Calculated properties

LiGaC in P63/mmc | MACE-MPA-0 (machine-learned potential) | unit-cell volume (6 atoms) 77.30 Å³ | volume per atom 12.88 Å³
BaMnF6 in R-3m | r²SCAN+U | cell volume V (hexagonal axes) 330.7 Å³ | number of atoms in the cell 24
Ti2LaKO6 in No. 44 | DFT-PBEsol | cell volume V 234.6 Å³ | number of formula units Z 2
Sr3ZnIrO6 in C2/c | DFT (r2SCAN) | unit-cell volume 599.3 Å³ | number of formula units Z 4 | volume per atom 13.62 Å³
rocksalt ZrN | LAK | cell volume (Z = 4) 98.87 Å³ | volume per atom 12.36 Å³
AlAu5In in No. 123 | OFR2 | cell volume V (7 atoms) 126.3 Å³
MnBeF4 in No. 35 | r²SCAN+U+rVV10 | volume of the unit cell 127.3 Å³ | number of formula units Z 2
KRb2NF6 in No. 225 | DFT (LDA) | volume of the conventional unit cell 584.3 Å³ | number of formula units Z 4
CuPTe2 in P-4m2 | SevenNet-0 (machine-learned potential) | volume of the conventional unit cell 104.8 Å³ | number of atoms in the cell 4
B6N5As in Amm2 | GFN1-xTB (tight binding) (remark: doubtful: it relaxed to a cell whose proportions differ from the given one's by over 8%) | unit cell volume 229.6 Å³ | number of atoms in the cell 24
InTi2ScN in No. 123 | DFT-PBEsol | unit cell volume 76.12 Å³ | number of formula units Z 1 | volume per atom 15.22 Å³
Cs3(B12H12)Cl in R-3m | DFT (r2SCAN) | unit cell volume (hexagonal axes) 1101 Å³ | number of atoms in the cell 84
CdMgS2 in No. 166 | hybrid DFT (HSE06) | unit-cell volume (hexagonal axes) 292.9 Å³ | number of formula units Z 3
Zn2ScSe3F in No. 187 | optB88-vdW | unit cell volume (7 atoms) 127.0 Å³
Zn4HgSe2Te3 in No. 160 | PET-MAD-S 1.6+D3(BJ) (machine-learned potential) | volume of the conventional unit cell (hexagonal axes) 810.6 Å³ | number of formula units Z 3
RuB2-type OsB2 | hybrid DFT (HSE06) | unit-cell volume 54.22 Å³ | number of atoms in the cell 6 | volume per atom 9.037 Å³
V2Cs7I7Br4 in No. 12 | r²SCAN+U | unit-cell volume (Z = 2) 1930 Å³
CuScTiS4 in Imma | DFT-PBE | cell volume V 534.8 Å³ | number of formula units Z 4
Sn3InNi2 in No. 132 | r²SCAN+rVV10 | unit cell volume (Z = 2) 234.4 Å³
Nb3TaN4 in No. 25 | MACE-MPA-0+D3(BJ) (machine-learned potential) | cell volume 86.07 Å³ | number of atoms in the cell 8
Ir2HfMg in No. 225 | PET-OMAD-S (machine-learned potential) | volume of the unit cell (Z = 4) 252.4 Å³
TiPdGe in Pnma | MACE-MPA-0 (machine-learned potential) | volume of the conventional unit cell (Z = 4) 188.6 Å³
Al2MoV5 in No. 115 | DFT (r2SCAN) | cell volume (8 atoms) 111.6 Å³ | volume per atom 13.95 Å³
Sr2CuNi2 in Immm | DFT-PBEsol | conventional cell volume 201.0 Å³ | number of formula units Z 2